{"formula": "Ca5Ga2P6", "sg": "Pbam, No. 55", "xc": "DFT-r2SCAN", "volume [Å3/atom]": 22}
{"formula": "Ni2ZnHgGa2", "sg": "Pmmm, No. 47", "case": "1 + 1 superlattice", "xc": "SCAN+rVV10", "volume [Å3/atom]": 16}
{"formula": "Pb3Hg4Se2Te5", "sg": "R3m", "xc": "SevenNet-0 (machine-learned potential)", "volume [Å3/atom]": 39}
{"formula": "NaCmF4", "sg": "P3, No. 143", "xc": "DFT-r2SCAN", "volume [Å3/atom]": 13}